formula, symmetry, functional, result
Cs3MoF8, I-42m, r2SCAN+U, ⟨V_Bader⟩(Cs) 35.8 Å³; ⟨V_Bader⟩(Mo) 8.5 Å³; ⟨V_Bader⟩(F) 14.2 Å³
AlAgZr6, I4/mmm, r²SCAN, ⟨V_Bader⟩(Zr) 21.2 Å³; ⟨V_Bader⟩(Ag) 24.1 Å³; ⟨V_Bader⟩(Al) 22.8 Å³
RbNa2AsS4, I-42m, r2SCAN+rVV10, ⟨V_Bader⟩(Rb) 27.6 Å³; ⟨V_Bader⟩(Na) 10.6 Å³; ⟨V_Bader⟩(As) 14.2 Å³; ⟨V_Bader⟩(S) 36.8 Å³
GeS (germanium(II) sulfide), Imm2, r2SCAN+rVV10, ⟨V_Bader⟩(Ge) 21.3 Å³; ⟨V_Bader⟩(S) 26.5 Å³
AgTl3K2Br6, C2/m, r2SCAN+rVV10, ⟨V_Bader⟩(K) 21.2 Å³; ⟨V_Bader⟩(Tl) 32.9 Å³; ⟨V_Bader⟩(Ag) 21.5 Å³; ⟨V_Bader⟩(Br) 38.8 Å³
AlBa6Sb2, P-62m, r2SCAN+rVV10, ⟨V_Bader⟩(Ba) 34.9 Å³; ⟨V_Bader⟩(Al) 57.6 Å³; ⟨V_Bader⟩(Sb) 57.5 Å³
AlIr2Mg3Li2, P-4m2, r²SCAN, ⟨V_Bader⟩(Li) 3.4 Å³; ⟨V_Bader⟩(Mg) 6.2 Å³; ⟨V_Bader⟩(Ir) 43.0 Å³; ⟨V_Bader⟩(Al) 9.3 Å³
MoScSr2O6, P-1, r2SCAN+U, ⟨V_Bader⟩(Sr) 16.1 Å³; ⟨V_Bader⟩(Sc) 8.1 Å³; ⟨V_Bader⟩(Mo) 9.1 Å³; ⟨V_Bader⟩(O) 13.3 Å³